Calculations on TaNi4Ir (F-43m) with r2SCAN yield a mean Bader charge (Ta) of 1.59 e, a mean Bader charge (Ni) of -0.18 e and a mean Bader charge (Ir) of -0.87 e.
Calculations on CrCoRh2 (I4/mmm) with r2SCAN yield a mean Bader charge (Cr) of 0.93 e, a mean Bader charge (Co) of 0.27 e and a mean Bader charge (Rh) of -0.60 e.
Calculations on SrGa2Bi2 (P2/m) with r²SCAN+rVV10 yield a mean Bader charge (Sr) of 1.39 e, a mean Bader charge (Ga) of 0.22 e and a mean Bader charge (Bi) of -0.92 e.
Calculations on Zr4TiSiSb2 (I4/mcm) with r2SCAN yield a mean Bader charge (Zr) of 1.07 e, a mean Bader charge (Ti) of 0.88 e, a mean Bader charge (Si) of -1.67 e and a mean Bader charge (Sb) of -1.75 e.
Calculations on BaPt2Sn (Pmmn) with r2SCAN yield a mean Bader charge (Ba) of 1.35 e, a mean Bader charge (Pt) of -0.95 e and a mean Bader charge (Sn) of 0.54 e.
With r2SCAN, we obtain for ZrNb4 (C2/m) a mean Bader charge (Zr) of 0.76 e and a mean Bader charge (Nb) of -0.19 e.
With r²SCAN+U, we obtain for NaUSiO5 (C2/c) a mean Bader charge (Na) of 0.90 e, a mean Bader charge (U) of 2.94 e, a mean Bader charge (Si) of 3.31 e and a mean Bader charge (O) of -1.43 e.
Calculations on Na2Ca3Si3O10 (C2/c) with r2SCAN yield a mean Bader charge (Na) of 0.88 e, a mean Bader charge (Ca) of 1.63 e, a mean Bader charge (Si) of 3.30 e and a mean Bader charge (O) of -1.65 e.
With r2SCAN, we obtain for PdPt2Cu (Imma) a mean Bader charge (Pd) of 0.05 e, a mean Bader charge (Pt) of -0.22 e and a mean Bader charge (Cu) of 0.40 e.
With r2SCAN, we obtain for Ag2Ga3 (P-3m1) a mean Bader charge (Ag) of -0.35 e and a mean Bader charge (Ga) of 0.23 e.
Calculations on Ba4AuBi2 (R-3m) with r²SCAN+rVV10 yield a mean Bader charge (Ba) of 1.20 e, a mean Bader charge (Au) of -1.14 e and a mean Bader charge (Bi) of -1.83 e.
Calculations on MgCd4Se5 (R3m) with r²SCAN+rVV10 yield a mean Bader charge (Mg) of 1.65 e, a mean Bader charge (Cd) of 0.81 e and a mean Bader charge (Se) of -0.98 e.
Calculations on Li4Pt (I4/m) with r2SCAN yield a mean Bader charge (Li) of 0.84 e and a mean Bader charge (Pt) of -3.36 e.
Calculations on Cs3Eu2Cl7 (I4/mmm) with r²SCAN+rVV10 yield a mean Bader charge (Cs) of 0.88 e, a mean Bader charge (Eu) of 1.56 e and a mean Bader charge (Cl) of -0.83 e.
Calculations on LaRuB4 (Pbam) with r2SCAN yield a mean Bader charge (La) of 1.60 e, a mean Bader charge (Ru) of 0.10 e and a mean Bader charge (B) of -0.43 e.
Calculations on NiB (I41/amd) with r2SCAN yield a mean Bader charge (Ni) of 0.28 e and a mean Bader charge (B) of -0.28 e.
Calculations on Pd5Pt2Ga3 (C2/m) with r2SCAN yield a mean Bader charge (Pd) of -0.23 e, a mean Bader charge (Pt) of -0.60 e and a mean Bader charge (Ga) of 0.78 e.
With r²SCAN+rVV10, we obtain for Ba2MnInSe5 (Cmc21) a mean Bader charge (Ba) of 1.45 e, a mean Bader charge (Mn) of 1.11 e, a mean Bader charge (In) of 1.22 e and a mean Bader charge (Se) of -1.05 e.
Calculations on SrLa4Pt4 (I4/m) with r2SCAN yield a mean Bader charge (Sr) of 1.29 e, a mean Bader charge (La) of 1.44 e and a mean Bader charge (Pt) of -1.76 e.
Calculations on Ba2ZnN (Pnma) with r²SCAN+rVV10 yield a mean Bader charge (Ba) of 1.18 e, a mean Bader charge (Zn) of -0.66 e and a mean Bader charge (N) of -1.70 e.
Calculations on Hf2Nb2Al3 (P6/mmm) with r2SCAN yield a mean Bader charge (Hf) of 0.93 e, a mean Bader charge (Nb) of -0.06 e and a mean Bader charge (Al) of -0.58 e.
Calculations on Y5CuW8O32 (C2) with r2SCAN yield a mean Bader charge (Y) of 2.33 e, a mean Bader charge (Cu) of 0.95 e, a mean Bader charge (W) of 3.10 e and a mean Bader charge (O) of -1.17 e.
With r2SCAN, we obtain for SrCuAlS3 (P21/m) a mean Bader charge (Sr) of 1.53 e, a mean Bader charge (Cu) of 0.38 e, a mean Bader charge (Al) of 2.35 e and a mean Bader charge (S) of -1.42 e.
With r2SCAN, we obtain for ZnCm6Si2S14 (P3) a mean Bader charge (Zn) of 0.98 e, a mean Bader charge (Cm) of 1.89 e, a mean Bader charge (Si) of 2.72 e and a mean Bader charge (S) of -1.27 e.